Simulation summary

With DFT-PBEsol, we obtain for In$_3$NAs$_2$ (P3m1, no. 156) a lowest optical phonon frequency at Γ (imaginary shown as negative) of 26.36 1/cm.

Calculations on Cd5S2Se3 (R3m) (+0.5% biaxial strain in the (0001) plane) with DFT-PBEsol yield a lowest optical phonon frequency at Γ (imaginary shown as negative) of 25.06 1/cm.

Calculations on BaNiZnCl$_6$ (P312, no. 149) with hybrid DFT (HSE06) yield a lowest optical phonon frequency at Γ (imaginary shown as negative) of 58.20 1/cm.

With MACE-MPA-0 (machine-learned potential), we obtain for γ-CsPbI3 (Pnma) (+1% biaxial strain in the (001) plane, other dimensions held) a lowest optical phonon frequency at Γ (imaginary shown as negative) of 13.85 1/cm.

With DFT-PBEsol, we obtain for BaS2 (Immm) (+3.6% biaxial strain in the (010) plane) a lowest optical phonon frequency at Γ (imaginary shown as negative) of 97.45 1/cm.

Calculations on Cu2Sb-type MnAlGe (P4/nmm) with PET-OMat-S (machine-learned potential) yield a lowest optical phonon frequency at Γ (imaginary shown as negative) of 119.2 1/cm.

With PET-OMat-S (machine-learned potential), we obtain for Ru7Ag (Fmm2) a lowest optical phonon frequency at Γ (imaginary shown as negative) of 104.4 1/cm.

Calculations on Ni$_2$SiO$_4$ spinel (+1.5% biaxial strain in the (111) plane) with hybrid DFT (HSE06) yield a lowest optical phonon frequency at Γ (imaginary shown as negative) of 160.5 1/cm.

Calculations on Sc$_3$C$_2$ (P$\bar{3}$m1, no. 164) with PET-MAD-S 1.6 (machine-learned potential) (remark: doubtful: it relaxed to a cell whose proportions differ from the given one's by over 8%) yield a lowest optical phonon frequency at Γ (imaginary shown as negative) of 151.4 1/cm.

Calculations on Al2TeSe4 (I4/m) (+2% biaxial strain in the (001) plane) with DFT (r2SCAN) yield a lowest optical phonon frequency at Γ (imaginary shown as negative) of 87.17 1/cm, an average lattice thermal conductivity at 300 K of 3.884 W/(m·K), an in-plane (⊥ c) lattice thermal conductivity at 300 K of 3.235 W/(m·K), a κ$_{ph}$ ∥ c at 300 K of 5.182 W/(m·K) and an isotopically pure lattice thermal conductivity κ$_{pure}$ at 300 K, averaged over x, y and z of 3.957 W/(m·K).

With DFT-PBEsol, we obtain for Li$_3$N (P6/mmm, no. 191) (-1.2% biaxial strain in the (0001) plane) a lowest optical phonon frequency at Γ (imaginary shown as negative) of -117.0 1/cm, an ε$_∞$ (isotropic average) of 5.986 and an orientationally averaged refractive index in the long-wavelength limit of 2.447. As measured, unstrained Li3N (P6/mmm) has a refractive index of 2.12 (at 589 nm).

Calculations on Co3In2B2 (Cmmm) with MACE-MPA-0 (machine-learned potential) yield a lowest optical phonon frequency at Γ (imaginary shown as negative) of 63.84 1/cm.

Calculations on ICl$_3$ (P$\bar{1}$, no. 2) (at 6 GPa) with PBEsol+D3 yield a lowest optical phonon frequency at Γ (imaginary shown as negative) of 65.16 1/cm.

With DFT (r2SCAN), we obtain for Hf$_2$MoSiC$_4$ (P3m1, no. 156) a lowest optical phonon frequency at Γ (imaginary shown as negative) of 36.04 1/cm.

With DFT-PBEsol, we obtain for Cs$_2$TlVSe$_4$ (I$\bar{4}$2m, no. 121) (at 2 GPa) a lowest optical phonon frequency at Γ (imaginary shown as negative) of 34.59 1/cm, an ε$_∞$ (isotropic average) of 6.801 and an orientationally averaged refractive index in the long-wavelength limit of 2.608.

With DFT (r2SCAN), we obtain for Li$_2$MgGeTe$_4$ (I$\bar{4}$, no. 82) (+2% biaxial strain in the (001) plane, other dimensions held) a lowest optical phonon frequency at Γ (imaginary shown as negative) of 47.11 1/cm, an ε$_∞$ (isotropic average) of 5.956 and an orientationally averaged refractive index in the long-wavelength limit of 2.441.